Simulation summary

DFT-r2SCAN run on Ba₈Sn₂P [C2/m] finished: Fermi-level DOS projected onto Ba 5d orbitals (per eV per Ba atom) = 0.39, Fermi-level DOS projected onto Sn 5s orbitals (per eV per Sn atom) = 0.016, Fermi-level DOS projected onto Sn 5p orbitals (per eV per Sn atom) = 0.28, Fermi-level DOS projected onto P 3p orbitals (per eV per P atom) = 0.069
r2SCAN+U run on NiCr₂V₃(PO₄)₆ [P1] finished: enthalpy of formation = -2.4 eV atom⁻¹
DFT-r2SCAN run on MgZn₂N₂ [P-3m1], (0001) surface plane finished: E_surf = 0.7 J m⁻²
DFT-r2SCAN run on CsMg₄SbBi₂ [P4/mmm] finished: lowest Γ-point phonon frequency excluding acoustic modes (imaginary reported as negative) = 40.75 cm⁻¹